[r²SCAN+rVV10] Sr2CeInS5 (Cmc21): E_hull = 23 meV atom⁻¹, cohesion energy = 4.90 eV atom⁻¹, ρ = 4.37 g cm⁻³
[DFT-r2SCAN] H2 O6 Se2 Zn1 (P2₁/c, no. 14): E_hull = 0.0 meV atom⁻¹, cohesion energy = 3.59 eV atom⁻¹, ρ = 4.03 g cm⁻³
[DFT-r2SCAN] O6 Se1 Sr3 (P2₁/c, no. 14): E_hull = 26 meV atom⁻¹, cohesion energy = 4.79 eV atom⁻¹, ρ = 5.25 g cm⁻³
[r²SCAN+rVV10] C₁₃H₁₄ClN₃O₃ (P1̄, no. 2): E_hull = 251 meV atom⁻¹, cohesion energy = 4.85 eV atom⁻¹, ρ = 1.58 g cm⁻³
[r²SCAN+rVV10] K2In3GaI6 (C2/m): E_hull = 75 meV atom⁻¹, cohesion energy = 2.62 eV atom⁻¹, ρ = 4.26 g cm⁻³, ΔEf with SOC = -0.810 eV atom⁻¹
[DFT-r2SCAN] Ga5 H1 O8 (P6₃mc, no. 186): E_hull = 10 meV atom⁻¹, cohesion energy = 4.78 eV atom⁻¹, ρ = 5.96 g cm⁻³
[DFT-r2SCAN] CsNp(SO4)2 (P21/c): E_hull = 0.0 meV atom⁻¹, cohesion energy = 5.01 eV atom⁻¹, ρ = 5.04 g cm⁻³, ΔEf with SOC = -2.184 eV atom⁻¹
[r²SCAN+rVV10] Bi2 Mg1 S4 (R3̄m, no. 166): E_hull = 48 meV atom⁻¹, cohesion energy = 3.51 eV atom⁻¹, ρ = 5.69 g cm⁻³, ΔEf with SOC = -0.671 eV atom⁻¹
[DFT-r2SCAN] AuSc3O6 (P-1): E_hull = 20 meV atom⁻¹, cohesion energy = 6.17 eV atom⁻¹, ρ = 6.20 g cm⁻³, ΔEf with SOC = -2.925 eV atom⁻¹
[r²SCAN+rVV10] As2Se2S (C2/m): E_hull = 39 meV atom⁻¹, cohesion energy = 3.03 eV atom⁻¹, ρ = 4.75 g cm⁻³
[r²SCAN+rVV10] F8 Sn2 Th1 (C2/m, no. 12): E_hull = 43 meV atom⁻¹, cohesion energy = 5.17 eV atom⁻¹, ρ = 6.40 g cm⁻³, ΔEf with SOC = -3.310 eV atom⁻¹
[r²SCAN+rVV10] Ag2 Br2 I1 Li1 (Cmc2₁, no. 36): E_hull = 77 meV atom⁻¹, cohesion energy = 2.80 eV atom⁻¹, ρ = 4.75 g cm⁻³, ΔEf with SOC = -0.728 eV atom⁻¹
[r²SCAN+U] Cs1 Mn1 Mo2 O8 (C2/m, no. 12): E_hull = 4 meV atom⁻¹, ρ = 3.68 g cm⁻³
[r²SCAN+U] NbVO4 (P21/c): E_hull = 19 meV atom⁻¹, ρ = 5.31 g cm⁻³
[r²SCAN+U] Fe2 Mn1 O24 P6 Sb2 (R3̄, no. 148): E_hull = 0.0 meV atom⁻¹, ρ = 3.69 g cm⁻³, ΔEf with SOC = -2.206 eV atom⁻¹
[DFT-r2SCAN] K2B2Se3O10 (Pnma): E_hull = 0.0 meV atom⁻¹, cohesion energy = 4.58 eV atom⁻¹, ρ = 3.10 g cm⁻³